| crystal | space group | case | theory | mean electron effective mass [electron masses] |
|---|---|---|---|---|
| rubidium zinc indium bromide RbZnInBr₆ | P312 | - | PBEsol+D3(BJ) | 0.49 |
| MgIn₂Se₂Te₂ | P1 | - | PBEsol | 0.13 |
| Al2S3 | Fddd | - | r2SCAN | 0.56 |
| Ge2H4O2SSe | Pc | at 4 GPa | GAM | 0.66 |
| NdPO4 | P6222 | - | r2SCAN | 0.88 |
| Al₂CS | P4̄m2 | - | LDA | 0.27 |
| rubidium arsenide Rb₂As₃ | Fmmm | - | r²SCAN+rVV10 | 0.77 |
| actinium nickel rhodium oxide AcNiRhO₆ | P312 | - | r²SCAN+U | 9.70 |